Computed values

- Nb4NiGe (P4/mcc, tetragonal): DFT-r2SCAN vF (rms) 2.05 10⁵ m/s